In5As3Sb2 (I-4m2) was studied in PBEsol, where its cell volume V (20 atoms) equals 614.5 Å³.